platinum(II) sulfide (PtS) in P42/m, No. 84, +1.5% biaxial strain parallel to (001); DFT (r2SCAN) (remark: without LO-TO splitting); maximum zone-center phonon frequency (no LO-TO splitting): 440 cm-1
LaRuIr2Al4 in R-3m, No. 166; DFT (r2SCAN); plasma energy: 3.74 eV; square root of the mean-square Fermi velocity: 4.72 ×10⁵ m/s; ρ0λ product: 17.7 ×10⁻¹⁶ Ω m²; ωp,min: 2.17 eV; ωp,max: 4.32 eV; ρ × λ (best axis): 13.6 ×10⁻¹⁶ Ω m²
Rh8Zn5B4 in Cmmm, No. 65; r²SCAN with spin–orbit coupling (remark: The undoped crystal's own electrons and holes change the coefficient by 10 μV/K or more up to 10²¹ per cm³ at 300 K, up to 10²¹ at 600 K and up to 10²¹ at 900 K, and the second set's often at heavier doping and lower temperature too. Those values hang on the overlap, and on giving electrons and holes the same relaxation time. r2SCAN can close a real gap); intrinsic Seebeck coefficient at 300 K: 3 μV/K; intrinsic Seebeck coefficient at 600 K: 7 μV/K; intrinsic Seebeck coefficient at 900 K: 9 μV/K
Sm(OH)2Cl in Pnma, No. 62; hybrid DFT (HSE06) (remark: 4f levels left out); computed min. direct gap: 6.18 eV
LiBaAlF6 in P21/c, holes; r²SCAN with spin–orbit coupling (remark: The holes are so heavy that they may hop rather than move in bands, which the calculation assumes); thermopower S with 1e+18 carriers/cm³ at 600 K: 903 μV/K; thermopower S with 1e+19 carriers/cm³ at 600 K: 704 μV/K; thermopower S with 1e+20 carriers/cm³ at 600 K: 506 μV/K; thermopower S with 1e+21 carriers/cm³ at 600 K: 308 μV/K
Y2AsP in P4/mmm; DFT (r2SCAN); D(EF): 0.072 per eV per atom
Mg4Cu in I4/m; DFT (r2SCAN); color coordinate L*: 95; colour parameter a*: 0.00; b* (CIELAB color): -1; C* (CIELAB color): 1
SrThBr6 in Pmma, No. 51, excess electron self-trapped as a small polaron; r²SCAN+rVV10; self-trapping energy: 0.39 eV; level position below the CBM: 0.89 eV; distortion energy E_dist: 0.50 eV
Zr2CN in C2/c, No. 15; DFT (r2SCAN) (remark: metallic, and in good metals electrons carry most of the heat); K/G: 1.35; longitudinal wave speed cL: 8.44 km/s; speed of sound (transverse waves): 5.15 km/s; average speed of sound: 5.69 km/s; Debye temperature: 728 K; κph,min: 1.9 W/mK
hafnium disulfide (HfS2) in R-3m, No. 166, niobium dopant on a hafnium site, at the chemical potential limit most favorable to the defect; r²SCAN+rVV10 with HSE06 band edges; midgap formation energy: 0.70 eV
MgIn4Sn4 in I4/mmm, No. 139; DFT (r2SCAN); real part ε1 of the complex permittivity for 633 nm light: -39; imaginary part of the relative permittivity at 633 nm: 24
Rb2NaSbSe2S2 in Fmm2, No. 42; r²SCAN, of the electrons alone, at long wavelengths; optical anisotropy Δn: 0.109; index of refraction (n): 2.039
C2H2ClN3 in Pca21, No. 29; hybrid DFT (HSE06); computed min. direct gap: 6.07 eV; computed band gap in the presence of spin-orbit coupling: 6.00 eV
Nb6MnIn in Pm-3, No. 200; DFT (PBEsol); polycrystalline Poisson's ratio ν (Hill average): 0.318; polycrystalline P-wave velocity: 5.747 km/s; isotropic aggregate VS: 2.970 km/s; Debye characteristic temperature from elastic data: 384.9 K
Ru2TiGa in P4/mmm, No. 123; DFT (r2SCAN); Ti quadrupolar coupling magnitude: 6.09 MHz; position of the highest-frequency peak in the titanium NQR spectrum: 1.30 MHz; electric field gradient Vzz at Ga: 2.90 ×10²¹ V/m²; asymmetry parameter η of the Ga EFG tensor: 0.00; Ga quadrupolar coupling magnitude: 12.0 MHz; position of the highest-frequency peak in the gallium NQR spectrum: 6.00 MHz
Mg3CoPt12 in P4/mmm, No. 123; DFT (r2SCAN); D(EF): 0.79 per eV per atom
BeGa2GeAs4 in I-42m, No. 121; hybrid DFT (HSE06); computed E_gap: 1.3 eV
Hf2N2S in P-3m1, at 600 K; DFT (r2SCAN); size of cubic forces relative to harmonic forces in per cent for classical thermal motion: 18; percentage contribution of four-phonon processes to the scattering of heat-carrying phonons: 9; tunnelling contribution as a percentage of thermal conductivity: 3
Hf2ZrIn in I4/mmm, No. 139; DFT (r2SCAN); density of states at the Fermi level with spin-orbit coupling: 0.90 per eV per atom
Al4SiC4 in P63mc, No. 186, electron carriers; r²SCAN with spin–orbit coupling; thermopower S with 1e+18 carriers/cm³ at 600 K: -554 μV/K; thermopower S with 1e+19 carriers/cm³ at 600 K: -358 μV/K; thermopower S with 1e+20 carriers/cm³ at 600 K: -174 μV/K; thermopower S with 1e+21 carriers/cm³ at 600 K: -50 μV/K
AgGa4S7 in Pmn21, No. 31; r²SCAN+rVV10; saturation magnetization: 0.040 T
AuInTe2 in I-42m, No. 121, mobile holes (h⁺); r²SCAN with spin–orbit coupling; thermopower S with 1e+18 carriers/cm³ at 300 K: 602 μV/K; thermopower S with 1e+19 carriers/cm³ at 300 K: 404 μV/K; thermopower S with 1e+20 carriers/cm³ at 300 K: 212 μV/K; thermopower S with 1e+21 carriers/cm³ at 300 K: 69 μV/K
PbZr0.25Hf0.75O3/BaTiO3 on BaTiO3(001); a dielectric-dependent hybrid with spin–orbit coupling; valence-band edge of PbZr0.25Hf0.75O3 above that of BaTiO3: 0.535 eV; computed band gap of PbZr0.25Hf0.75O3: 2.893 eV; computed band gap of BaTiO3: 3.187 eV
CaAg3Al2 in Cmmm, No. 65; PET-OMAD-S (machine-learned potential); lowest Γ-point phonon frequency excluding acoustic modes (imaginary reported as negative): 68.55 cm-1